First-principles data

| Crystal | Symmetry | Case | Functional | Result |
|---|---|---|---|---|
| Rb<sub>2</sub>NaNbSe<sub>4</sub> | I-42m, #121 | - | PBEsol | V/N 31.0 Å^3/atom |
| cubic ZnS(100)/orthorhombic Bi<sub>2</sub>GeO<sub>5</sub>(100) junction | - | - | r²SCAN+rVV10 with HSE06 band edges | valence band discontinuity ΔE<sub>v</sub> (positive if higher in the film) 1.84 eV; conduction band discontinuity ΔE<sub>c</sub> (positive if higher in the film) 1.71 eV |
| H-type La2Si2O7 | P-1 | neutral O vacancy, site 2i at 0.3 0.9 0.98, O-rich | r2SCAN | energy of formation 5.73 eV |
| K<sub>2</sub>LiInAs<sub>2</sub> | Cmce, #64 | Li-on-K antisite, 8f position, fractional coordinates 0, 0.17, 0.73, synthesis conditions most favouring the defect | r²SCAN+rVV10 with HSE06 band edges | E<sub>f</sub>(q = +2, E<sub>F</sub> = E<sub>VBM</sub>) 1.23 eV; E<sub>f</sub>(q = 0, E<sub>F</sub> = E<sub>VBM</sub>) 0.33 eV |
| Mg<sub>2</sub>ZnWO<sub>6</sub> | R3, #146 | - | r2SCAN | energy above the convex hull 36 meV per atom; cohesive energy 5.47 eV atom⁻¹; mass per unit volume 6.15 g/cm^3; spin-orbit-corrected formation energy per atom -2.473 eV atom⁻¹ |
| Zr2Cu | I4/mmm | - | r2SCAN | Tc with μ* = 0.10 1.0 K; Tc with μ* = 0.16 0.29 K |
| LaYGeCl<sub>2</sub> | P3m1, #156 | - | r²SCAN+rVV10 | d<sub>NN</sub>(Y–Cl) 2.84 Å; d<sub>NN</sub>(Y–Ge) 2.91 Å; d<sub>NN</sub>(La–Cl) 2.94 Å |
| BaGa<sub>3</sub>Cr<sub>9</sub>O<sub>19</sub> | P6<sub>3</sub>mc, #186 | - | HSE06 | max abs(m) in Cr atomic spheres 2.44 μB |